At the SevenNet-0 (machine-learned potential) level, Pd8Ge2Bi in C2/m shows a volume of 16.6 Å³ per atom.
According to r2SCAN+rVV10 with HSE06 band edges, Se vacancy in Ga5As3Se3 in Pmm2 (site 1b at 0 0.5 0.76) has an emission width at 300 K (hole capture at charge -1) of 0.24 eV.
At the r2SCAN meta-GGA level, Co<sub>15</sub>Fe<sub>2</sub>Sc<sub>2</sub> in R-3m, no. 166 shows a nearest neighbours (Co–Co) of 2.34 Å, a nearest neighbours (Fe–Fe) of 2.38 Å and a nearest neighbours (Sc–Co) of 2.84 Å.
At the HSE06+D3 level, Li3BO3 in P21/c shows a calculated least direct gap of 7.61 eV.
At the r2SCAN meta-GGA level, ScTe in P63/mmc shows a states at the Fermi level per eV per atom of its element (Sc 3d) of 1.05, a states at the Fermi level per eV per atom of its element (Te 5s) of 0.004 and a states at the Fermi level per eV per atom of its element (Te 5p) of 0.038.
According to r2SCAN+rVV10, Fd-3m Si(100) with a Fm-3m LiCl(100) overlayer has a work of separation of 0.299 J/m², a shortest distance across of 2.32 Å and an interface dipole of -1.14 eV.
At the r2SCAN+rVV10 level, C10H12N2O5S in P21 shows a calculated band gap of 4.17 eV.
At the r2SCAN meta-GGA level, CuCeSrSeS<sub>2</sub> in Cmcm, no. 63 shows an electron effective mass of 1.00 electron masses.
According to r2SCAN + spin-orbit coupling, tetragonal WSi2 in I4/mmm (remark: The undoped crystal's own electrons and holes change the coefficient by 10 μV/K or more up to 10²⁰ per cm³ at 300 K, up to 10²¹ at 600 K and up to 10²¹ at 900 K, and the second set's often at heavier doping and lower temperature too. Those values, of which some even have their sign reversed, hang on the overlap, and on giving electrons and holes the same relaxation time. HSE06 gives these bands no gap) has a undoped Seebeck coefficient (300 K) of -1 μV/K, a undoped Seebeck coefficient (600 K) of -1 μV/K and a undoped Seebeck coefficient (900 K) of 0 μV/K.
According to r2SCAN+U, OsCuBa<sub>2</sub>O<sub>6</sub> in I4/mmm, no. 139 has a site moments (Cu) of 0.70 μB and a site moments (Os) of 0.84 μB.
At the r2SCAN + spin-orbit coupling level, CuNi<sub>3</sub> in P6<sub>3</sub>/mmc, no. 194 shows a spin magnetisation of 0.51 T.
At the r2SCAN meta-GGA level, SnInMg<sub>3</sub> in P2<sub>1</sub>/m, no. 11 shows a mean Bader basin volume (Mg) of 9.3 Å³, a mean Bader basin volume (In) of 45.4 Å³ and a mean Bader basin volume (Sn) of 43.7 Å³.
At the PBEsol+U level, OsCa<sub>3</sub>O<sub>6</sub> in P2<sub>1</sub>/c, no. 14 (remark: without LO-TO splitting) shows a highest zone-center phonon of 752 cm⁻¹.
According to r2SCAN meta-GGA, NiRhIr in Imm2 has a volume of 12.9 Å³ per atom.
According to r2SCAN+rVV10, CuYBaSe<sub>3</sub> in Cmcm, no. 63 (at T = 600 K) has a median speed (heat carriers along the best direction) of 1.7 km/s and a median lifetime (heat carriers along the best direction) of 4.4 ps.
According to r2SCAN meta-GGA, Au<sub>3</sub>Rh<sub>2</sub>La<sub>2</sub> in C2/m, no. 12 has a permittivity at 633 nm (ε1) of 5.2 and a permittivity at 633 nm (ε2) of 19.